According to r2SCAN meta-GGA, YP3O9 (C2221) (at 300 K) has an isochoric heat capacity of 2.06 MJ/(m³ K).

At the r2SCAN+U level, CaMnTi(PO4)3 (Cc) (at 300 K) shows an isochoric heat capacity of 2.14 MJ/(m³ K).

At the r2SCAN meta-GGA level, HgZnO2 (R-3m) (at 300 K) shows an isochoric heat capacity of 2.59 MJ/(m³ K) and a cubic forces at classical thermal displacements percent of harmonic of 19.

According to r2SCAN meta-GGA, alpha-NaVO3 (C2/c) (at 300 K) has an isochoric heat capacity of 2.26 MJ/(m³ K).

At the r2SCAN meta-GGA level, Na3Y(CO3)3 (Ama2) (at 300 K) shows an isochoric heat capacity of 2.32 MJ/(m³ K).